SrMg$_{4}$Ge$_{2}$ (space group P4$_{2}$/mnm); r2SCAN, harmonic; max. phonon freq. (r2SCAN): 294 cm-1; softest cell-doubling zone-boundary phonon in r2SCAN (imaginary frequencies given as negative): 54 cm-1; upper bound over lower bound of the lowest forbidden phonon frequency range (DFT-r2SCAN, 1 if there is none): 1; r2SCAN rms vibrational amplitude of Ge per Cartesian direction at 0 K: 0.0459 Å; centroid of the Ge-projected phonon DOS calculated with r2SCAN: 126 cm-1; ⟨F⟩_Ge (r²SCAN): 78 N/m